Task: estimate the DFT-PBEsol result for TaPd9Ga2 [P4/mmm, #123].
Answer: cell volume (Z = 1) 174.9 Å³

Q: What does DFT-PBEsol give for B2PSb [R3m, #160]?
A: The cell volume (hexagonal axes, 24 atoms) is 352.7 Å³.

Q: What does DFT-HSE06 give for defect chalcopyrite ZnGa2Se4 [I-4]?
A: The cell volume is 343.0 Å³ and the number of formula units Z is 2.

Q: What does DFT-PBEsol give for Ca2IrPtN2 [Pmmm, #47]?
A: The cell volume (6 atoms) is 98.51 Å³.

Q: What does PET-OMat-S (machine-learned potential) give for thiogallate-type CdAl2S4?
A: The cell volume (14 atoms) is 326.0 Å³.

Task: estimate the r2SCAN+rVV10 result for Li2Cd3GeTe3SeS2 [P1, #1].
Answer: cell volume 318.7 Å³, number of formula units Z 1 and volume per atom 26.56 Å³

Task: estimate the DFT (LDA) result for C2Si3 [Imm2, #44].
Answer: cell volume 229.8 Å³, number of formula units Z 4 and volume per atom 11.49 Å³

Q: What does PBE+D3 give for InAlBi2 [R3m, #160]?
A: The cell volume (hexagonal axes) is 432.0 Å³, the number of formula units Z is 3 and the volume per atom is 36.00 Å³.

Q: What does PET-MAD (a learned potential that was trained on r2SCAN), at its own relaxed structure and not DFT's give for Be2SiO4 [R-3, #148]?
A: The cell volume (hexagonal axes) is 1109 Å³ and the number of atoms in the cell is 126.

Task: estimate the DFT-PBEsol result for YSc5N6 [P2/m, #10].
Answer: cell volume (Z = 1) 140.0 Å³ and volume per atom 11.67 Å³

Q: What does PET-OMat-S+D3(BJ) (machine-learned potential) give for Mg2Hg4S2Te3Se [P1, #1]?
A: The cell volume is 357.5 Å³ and the number of formula units Z is 1.

Q: What does DFT-r2SCAN give for V2C [Pbcn, #60]?
A: The cell volume (12 atoms) is 129.6 Å³ and the volume per atom is 10.80 Å³.

Task: estimate the DFT-PBEsol result for V5B2Si T2 phase.
Answer: cell volume 349.1 Å³ and number of formula units Z 4

Task: estimate the DFT-PBEsol result for Ba2InTaO6 [P4/mmm, #123].
Answer: cell volume (10 atoms) 142.4 Å³

Task: estimate the DFT-r2SCAN result for Li2ZnGe [F-43m, #216].
Answer: cell volume (16 atoms) 228.8 Å³

Q: What does DFT-r2SCAN give for NbIrCoAl [F-43m]?
A: The cell volume (Z = 4) is 230.1 Å³ and the volume per atom is 14.38 Å³.

Q: What does vdW-DF3-opt2 give for Na2WO4 [Fd-3m, #227]?
A: The cell volume (Z = 8) is 755.4 Å³.

Q: What does PBE+D3 give for Cs2Au2Br5I [Fmm2, #42]?
A: The cell volume (40 atoms) is 1452 Å³.

Task: estimate the DFT-r2SCAN result for Mo4C3 [R-3m, #166].
Answer: cell volume (hexagonal axes, 21 atoms) 240.0 Å³

Task: estimate the r2SCAN+rVV10 result for Li5PS4Cl2 [Amm2, #38].
Answer: cell volume (Z = 2) 437.5 Å³ and volume per atom 18.23 Å³

Q: What does DFT (LDA) give for AuInSe2 [I4/mcm, #140]?
A: The cell volume is 338.7 Å³ and the number of formula units Z is 4.

Task: estimate the DFT (LDA) result for beta-V2O5 [P21/m].
Answer: cell volume 151.4 Å³ and number of atoms in the cell 14

Q: What does DFT-r2SCAN give for Cr2Ni9Sb [P4/mmm, #123]?
A: The cell volume (12 atoms) is 138.2 Å³.

Task: estimate the DFT-PBE result for NbWO5 [Pmmm, #47].
Answer: cell volume (Z = 2) 192.8 Å³